{"compound": "AlAs2Ga5N4", "space_group": "P3m1, no. 156", "method": "MACE-MPA-0 (machine-learned potential)", "elastic constant C11 [GPa]": 80.69, "elastic constant C12 [GPa]": 50.39, "elastic constant C13 [GPa]": 31.68, "elastic constant C33 [GPa]": 84.32, "elastic constant C44 [GPa]": -35.24}
{"compound": "Cu15Ga15SrTe32Zn", "space_group": "P1, no. 1", "method": "HSEsol", "volume [Å³ per atom]": 27.1}